{"compound": "MgZrAu2Ga2", "space_group": "P-6m2", "method": "r2SCAN meta-GGA", "bulk modulus [GPa]": 106}
{"compound": "TbH₂O₂Cl(0 1 0) slab", "space_group": "No. 11", "system": "thickness t = 3.6 Å", "method": "DFT (PBEsol)", "remark": "not the ground state", "distance between the film's outermost nuclei [Å]": 4.165, "shortest distance between two atoms [Å]": 0.970}
{"compound": "NbBO₄", "space_group": "No. 141", "method": "r2SCAN meta-GGA", "net magnetic moment [μB/atom]": 0.00}
{"compound": "Y₂MgRh₄Ga₃", "space_group": "No. 115", "method": "r2SCAN meta-GGA", "elastic constant (C11) [GPa]": 155, "elastic constant (C12) [GPa]": 91.8, "elastic constant (C13) [GPa]": 117, "elastic constant (C33) [GPa]": 156, "elastic constant (C44) [GPa]": 17.1, "elastic constant (C66) [GPa]": 43.9}
{"compound": "RbNp₂Br₁₁", "space_group": "No. 72", "method": "r2SCAN+U", "field gradient Vzz (Rb) [×10²¹ V/m²]": 0.89, "field gradient's asymmetry (Rb)": 0.56, "quadrupole coupling size (Rb) [MHz]": 2.86, "highest NQR line (Rb) [MHz]": 1.51}
{"compound": "NaSi2N3", "space_group": "Cmc21", "system": "(110) surface", "method": "r2SCAN meta-GGA", "surface energy [J/m2]": 1.56}
{"compound": "CdPdRh2O6", "space_group": "Cmmm", "method": "r2SCAN meta-GGA", "volume [Å³/atom]": 11.4}
{"compound": "GeSi3O8", "space_group": "P3221", "method": "r2SCAN meta-GGA", "formation energy [eV/atom]": -2.70}
{"compound": "Sn11WS24", "space_group": "R-3", "method": "HSE06+D3", "volume [Å³/atom]": 21.6}
{"compound": "Ba2BiAlS5", "space_group": "Cmc21", "method": "r2SCAN meta-GGA", "powder d [pm/V]": 4.38, "largest d with pump and harmonic polarised alike [pm/V]": 7.20, "Miller ratio [pm/V]": 0.040}
{"compound": "Ba₂LaZnSe₅", "space_group": "No. 36", "method": "r2SCAN+rVV10", "hole mass (along b) [m_e]": 0.74, "hole mass (along c) [m_e]": 3.5, "hole mass (along a) [m_e]": 4.5}
{"compound": "AlPO₄", "space_group": "No. 217", "method": "DD-RSH-CAM", "calculated band gap [eV]": 11.68, "experimental value": "AlPO4 (phase not stated): optical gap 8.1 eV"}
{"compound": "Y₂RhIrGa₂", "space_group": "No. 26", "method": "r2SCAN meta-GGA", "electrons per atom (filled shells, Ga 4s)": 1.2, "band centre from the Fermi level (filled shells, Ga 4s) [eV]": -6.92, "electrons per atom (filled shells, Ga 4p)": 2.2, "band centre from the Fermi level (filled shells, Ga 4p) [eV]": -2.78}
{"compound": "Sc₄AsSeS₂", "space_group": "No. 10", "method": "r2SCAN meta-GGA", "electrons per atom (filled shells, Sc 3d)": 1.9, "band centre from the Fermi level (filled shells, Sc 3d) [eV]": -3.43, "electrons per atom (filled shells, As 4s)": 1.6, "band centre from the Fermi level (filled shells, As 4s) [eV]": -11.74, "electrons per atom (filled shells, As 4p)": 4.1, "band centre from the Fermi level (filled shells, As 4p) [eV]": -3.48}
{"compound": "Ba₂CaC₆O₆N₆", "space_group": "No. 148", "system": "F atom occupying an O lattice site (F_O)", "method": "r2SCAN with HSE06 band edges", "remark": "further charges may be stable", "zero phonon line (hole capture at charge -1) [eV]": 3.57, "relaxation energy (hole capture at charge -1) [eV]": 1.61, "mean phonon energy (hole capture at charge -1) [meV]": 108, "classical barrier to nonradiative capture (hole capture at charge -1) [eV]": 0.60, "emission peak if radiative (hole capture at charge -1) [eV]": 1.96, "emission width at 300 K (hole capture at charge -1) [eV]": 0.99}
{"compound": "PtAu₂", "space_group": "No. 12", "system": "[100] axis strained uniaxially by +1.2%", "method": "r2SCAN meta-GGA", "longest distance from Au to its first shell of neighbours [Å]": 2.922, "mean transverse strain [%]": -0.532}